{"compound": "Pd4S3O", "space_group": "I-42m", "method": "r2SCAN", "longitudinal wave speed c_L in a polycrystal [km s⁻¹]": 4.805, "transverse acoustic velocity v_T in polycrystalline form [km s⁻¹]": 1.870, "elastic Debye temperature θ_D [K]": 245.4}